Simulation summary

## MgZnO₂ (P3m1, #156)
SevenNet-0 (machine-learned potential) results
unit-cell volume (8 atoms): 98.51 Å³
volume per atom: 12.31 Å³

## Ga₄P₂AsSb (Cm, #8)
DFT (PBE) results
unit-cell volume: 378.5 Å³
number of atoms in the cell: 16

## Ga3NPAs (Cm)
DFT (r2SCAN) results
unit-cell volume (Z = 2): 210.8 Å³
volume per atom: 17.57 Å³

## Ti₄VN₅ (R3̄m, #166)
MACE-MPA-0 (machine-learned potential) results
unit-cell volume (hexagonal axes, 30 atoms): 280.2 Å³

## GaAl3P2As2 (Pm)
PET-OMAD-S (machine-learned potential) results
unit-cell volume: 172.6 Å³
number of atoms in the cell: 8

## Sc₅Au₂Sb (I4/mcm, #140)
DFT (r2SCAN) results
unit-cell volume (Z = 4): 699.2 Å³

## Dy₄Sb₃ (I4̄3d, #220)
r2SCAN+rVV10 results
unit-cell volume: 757.1 Å³
number of atoms in the cell: 28

## TcN₂ (P2₁/c, #14)
DFT (r2SCAN) results
unit-cell volume: 106.4 Å³
number of atoms in the cell: 12

## AuSn (Pnma)
DFT (r2SCAN) results
unit-cell volume: 175.9 Å³
number of atoms in the cell: 8

## In₂TiBr₆ (Fm3̄m, #225)
r2SCAN+rVV10 results
unit-cell volume (Z = 4): 1063 Å³

## La₂GeMoO₈ (I4̄, #82)
hybrid DFT (HSE06) results
unit-cell volume (Z = 2): 326.3 Å³

## Hf2AuAl (I4/mmm)
MACE-MPA-0 (machine-learned potential) results
unit-cell volume (Z = 2): 150.0 Å³
volume per atom: 18.76 Å³

## InGa₃Al₄As₈ (C2, #5)
hybrid DFT (HSE06) results
unit-cell volume: 753.1 Å³
number of atoms in the cell: 32

## Ag2In (R-3m)
DFT (r2SCAN) results
unit-cell volume (hexagonal axes, 9 atoms): 174.8 Å³
volume per atom: 19.42 Å³

## LaAgSb₂ (P4/nmm, #129)
DFT (r2SCAN) results
unit-cell volume: 215.0 Å³
number of atoms in the cell: 8

## orthorhombic GeS (Pnma)
DFT (LDA) results
unit-cell volume (8 atoms): 151.7 Å³

## La₃Sn₂Ga (P3̄m1, #164)
mBEEF results
unit-cell volume: 177.7 Å³
number of atoms in the cell: 6
volume per atom: 29.61 Å³

## wurtzite ZnO (P6₃mc, #186)
Tersoff (force field) results
unit-cell volume (4 atoms): 47.17 Å³

## KCuZrF₇ (Cmcm, #63)
DFT (r2SCAN) results
unit-cell volume (80 atoms): 1068 Å³
volume per atom: 13.35 Å³

## K₂CrO₄ (Pnma, #62)
r2SCAN+rVV10 results
unit-cell volume: 448.0 Å³
number of atoms in the cell: 28

## Cd₈Se₃Te₅ (P3m1, #156)
DFT (PBEsol) results
unit-cell volume: 505.8 Å³
number of formula units Z: 1

## Ca₂TiGeO₆ (I4/m, #87)
hybrid DFT (HSE06) results
unit-cell volume: 214.8 Å³
number of atoms in the cell: 20
volume per atom: 10.74 Å³

## AlGa₃P₄ (P4̄3m, #215)
SCAN results
unit-cell volume (8 atoms): 164.1 Å³

## monoclinic ZrO₂ (P2₁/c, #14)
DFT (r2SCAN) results
unit-cell volume: 141.7 Å³
number of atoms in the cell: 12